First-principles data

orthorhombic Mn3SeS2 in Imm2, No. 44
functional: r2SCAN+rVV10
unit-cell volume: 265.1 Å³
number of formula units Z: 2

orthorhombic MoNb6Au in Amm2, No. 38
functional: PET-MAD-S 1.6 (machine-learned potential)
volume of the conventional unit cell: 283.2 Å³
number of atoms in the cell: 16

cubic AlCr2Te4 in Fd-3m, No. 227
functional: r2SCAN+rVV10
cell volume (56 atoms): 1509 Å³
volume per atom: 26.95 Å³

tetragonal AuIn in P4/mmm, No. 123
functional: GGA-PBEsol
unit cell volume: 39.86 Å³
number of atoms in the cell: 2

tetragonal Rb2WClI5 in I4mm, No. 107
functional: mBEEF
conventional cell volume (Z = 2): 743.1 Å³
volume per atom: 41.28 Å³

tetragonal TaP in I4_1md, No. 109
functional: PET-OMAD-S (machine-learned potential)
volume of the conventional unit cell (Z = 4): 123.6 Å³

orthorhombic PbTiO3 in Amm2, No. 38
functional: GGA-PBEsol
cell volume (Z = 2): 123.0 Å³
volume per atom: 12.30 Å³

Be2Zn3CdSe2Te4 in C2
functional: GGA-PBEsol
cell volume: 597.2 Å³
number of formula units Z: 2
volume per atom: 24.88 Å³

B2 ScAg in Pm-3m
functional: PW91
cell volume V: 40.28 Å³
number of atoms in the cell: 2
volume per atom: 20.14 Å³

BaSeO3 in P21/m
functional: r2SCAN+rVV10
volume of the unit cell: 170.8 Å³
number of formula units Z: 2

infinite-layer CaCuO2
functional: vdW-DF3-opt1
unit-cell volume (Z = 1): 45.97 Å³

vacancy-ordered double perovskite Rb2TeCl6
functional: r²SCAN
conventional cell volume: 1086 Å³
number of atoms in the cell: 36